First-principles data

| Compound | Symmetry | Method | Remark | Energy relative to the most stable decomposition products [meV per atom] |
|---|---|---|---|---|
| AuBiO$_2$ | P2$_1$/m | r²SCAN | with spin-orbit coupling | 66 |
| CdAgTlTe$_2$ | Pnma | r²SCAN+rVV10 | with spin-orbit coupling | 33 |
| RhAsPo | P2$_1$3 | r²SCAN | with spin-orbit coupling | 72 |